the study of adsorption in HSE06 (starting from r²SCAN's structures) gives a (10-12) slab of Ti3C2N [P-3m1, no. 164] a ΔE_H* (HSE06) of -0.19 eV, a ΔE_Cl* (HSE06) of -0.79 eV and a difference in adsorption energies (H minus Cl) at the HSE06 level of 0.59 eV.